BaMg2Bi2(10-11) (P-3m1)/Ca4Sb2O(001) (I4/mmm) stack
functional: r2SCAN+rVV10
work of separation: 0.833 J/m²
shortest distance across: 2.87 Å
interface dipole: 0.0282 eV

Fm-3m Al(111) on P63/mmc Ti2AlC(0001), fit 2
functional: r2SCAN+rVV10
work of separation: 3.70 J/m²
shortest distance across: 2.65 Å
contact potential: -0.778 eV

Ag(111) (Fm-3m)/Pd16S7(110) (I-43m) stack
functional: r2SCAN+rVV10
work of separation: 2.26 J/m²
shortest distance across: 2.59 Å

Cd(0001)–Mo2B(101) interface
functional: r2SCAN+rVV10
work of separation: 2.45 J/m²
work of adhesion (at most twice the metal's surface energy): 0.92 J/m²
contact angle: 0 degrees
spacing: 2.07 Å

WN(10-12) (P-6m2)/CaMg2Sb2(0001) (P-3m1) stack
functional: r2SCAN+rVV10
remark: this method failed a lab check: work of separation
work of separation: 2.06 J/m²

Pb(001)–Si-terminated Mo3Si(110) interface
functional: r2SCAN+rVV10
work of separation: 1.27 J/m²
work of adhesion (at most twice the metal's surface energy): 0.93 J/m²
contact angle: 0 degrees
spacing: 2.17 Å

CrB(111) (Cmcm)/TlInS2(0001) (P63/mmc) stack
functional: r2SCAN+rVV10
remark: this method failed a lab check: work of separation
work of separation: 0.630 J/m²

Ba2OTe(001) (P4/nmm)/Si(100) (Fd-3m) stack
functional: r2SCAN+rVV10
work of separation: 0.712 J/m²
shortest distance across: 2.70 Å
interface dipole: -2.17 eV

Immm V3B4(110) on Pm-3m BaSnO3(100), fit 2
functional: r2SCAN+rVV10
remark: this method failed a lab check: work of separation
work of separation: 2.48 J/m²

Fd-3m ScNi2(110) on Cmcm CrB(111)
functional: r2SCAN+rVV10
work of separation: 4.81 J/m²
shortest distance across: 1.94 Å
contact potential: -0.85 eV

GaAs(110) (F-43m)/AlAs(110) (F-43m) stack
functional: r2SCAN+rVV10
work of separation: 1.83 J/m²
shortest distance across: 2.45 Å
interface dipole: 0.0765 eV

LiC(112) (Immm)/CdS(110) (F-43m) stack
functional: r2SCAN+rVV10
work of separation: 0.917 J/m²
shortest distance across: 2.28 Å
interface dipole: -0.946 eV

Al2O3(01-12) (R-3c)/CuInS2(101) (I-42d) stack
functional: r2SCAN+rVV10
work of separation: 0.668 J/m²
shortest distance across: 2.15 Å
interface dipole: -1.02 eV

Ni3S2(01-12) (R32)/CsCl(110) (Pm-3m) stack
functional: r2SCAN+rVV10
remark: this method failed a lab check: work of separation
work of separation: 0.710 J/m²

NiAs(10-10) (P63/mmc)/LiCl(100) (Fm-3m) stack
functional: r2SCAN+rVV10
remark: this method failed a lab check: work of separation
work of separation: 0.28 J/m²

Hf3AlN(001) (Cmcm)/AlGaAs2(112) (P-4m2) [zincblende (110)] stack
functional: r2SCAN+rVV10
remark: this method failed a lab check: work of separation
work of separation: 2.01 J/m²

P63/mmc LiNbO2(0001) on Pca21 HfO2(210)
functional: r2SCAN+rVV10
work of separation: 1.72 J/m²
shortest distance across: 1.76 Å
interface dipole: -2.36 eV

AgScSe2(10-12) (P-3m1)/HfS3(001) (P21/m) stack
functional: r2SCAN+rVV10
work of separation: 0.27 J/m²
shortest distance across: 2.92 Å
interface dipole: 0.75 eV

P3121 Te(10-10) on Fd-3m Ge(100)
functional: r2SCAN+rVV10
work of separation: 0.78 J/m²
shortest distance across: 2.61 Å
interface dipole: -0.14 eV

RuAl(110) (Pm-3m)/Cr3C(010) (Pnma) stack
functional: r2SCAN+rVV10
work of separation: 5.39 J/m²
shortest distance across: 2.21 Å
contact potential: 0.0873 eV

Co(10-11) (P63/mmc)/NbN(10-11) (P-6m2) stack, lattice match 2
functional: r2SCAN+rVV10
work of separation: 4.05 J/m²
shortest distance across: 2.08 Å
contact potential: 1.15 eV

Rh(001)–SrMoO4(001) interface
functional: r2SCAN+rVV10
remark: this method failed a lab check: a work of adhesion's change between two substrates
work of separation: 1.06 J/m²
work of adhesion (at most twice the metal's surface energy): 1.06 J/m²
contact angle: 131 degrees

ScB2(0001) (P6/mmm)/ZrMo2(111) (Fd-3m) stack
functional: r2SCAN+rVV10
work of separation: 8.01 J/m²
shortest distance across: 2.37 Å
contact potential: 2.30 eV

Mg2V2O7(010) (P-1)/Y2MoO6(110) (C2/c) stack
functional: r2SCAN+rVV10
work of separation: 0.481 J/m²
shortest distance across: 2.05 Å
interface dipole: -0.226 eV

P42/nmc HfO2(101) on P-3m1 SrZn2P2(0001)
functional: r2SCAN+rVV10
work of separation: 0.78 J/m²
shortest distance across: 2.04 Å
interface dipole: -0.47 eV

MgF2(100) (P42/mnm)/NaAlF4(010) (Cmcm) stack, lattice match 2
functional: r2SCAN+rVV10
work of separation: 0.235 J/m²
shortest distance across: 2.27 Å
interface dipole: 0.341 eV

Fm-3m VH2(111) on R-3c LaAlO3(0001)
functional: r2SCAN+rVV10
remark: this method failed a lab check: work of separation
work of separation: 0.51 J/m²

RhTe(10-10) (P63/mmc)/Sc5Si3(10-10) (P63/mcm) stack
functional: r2SCAN+rVV10
work of separation: 2.43 J/m²
shortest distance across: 2.62 Å
contact potential: 1.69 eV

Ca(111) (Fm-3m)/La2O2S(0001) (P-3m1) stack, lattice match 2
functional: r2SCAN+rVV10
remark: this method failed a lab check: work of separation
work of separation: 1.18 J/m²

Bi2Se3(0001) (R-3m)/GaF3(01-12) (R-3c) stack
functional: r2SCAN+rVV10
work of separation: 0.22 J/m²
shortest distance across: 2.91 Å
interface dipole: -0.39 eV

Fm-3m CoSi2(111) on Fm-3m NiSi2(111)
functional: r2SCAN+rVV10
work of separation: 3.47 J/m²
shortest distance across: 2.23 Å
contact potential: 0.54 eV

BaCl2(001) (Pnma)/BaZnOS(011) (Cmcm) stack
functional: r2SCAN+rVV10
work of separation: 0.478 J/m²
shortest distance across: 2.35 Å
interface dipole: 0.269 eV